Within r2SCAN+rVV10, PbC₁₂N₄H₁₀Br₂ (P-1, No. 2) is found to have an effective hole mass for density of states calculations of 5.6 m₀, a valence-band effective DOS at 300 K of 3.4e+20 per cm³ and a valence-band separation E_v1 − E_v2 of 0.39 eV. Within r2SCAN+rVV10, Bi2AlS4Br (C2/m) is found to have an effective hole mass for density of states calculations of 1.7 m₀, a valence-band effective DOS at 300 K of 5.4e+19 per cm³ and a valence-band separation E_v1 − E_v2 of 0.24 eV. Within r2SCAN+U+rVV10, WCoTeO₆ (P2₁2₁2, No. 18) is found to have an effective hole mass for density of states calculations of 4.4 m₀, a valence-band effective DOS at 300 K of 2.3e+20 per cm³ and a spacing between the uppermost valence band and the next one of like spin of 0.29 eV. Pb₂SrO₂Br₂ (C2/m, No. 12) was studied in r2SCAN+rVV10, where its effective hole mass for density of states calculations equals 7.6 m₀, its valence-band effective DOS at 300 K equals 5.2e+20 per cm³ and its valence-band separation E_v1 − E_v2 equals 0.35 eV.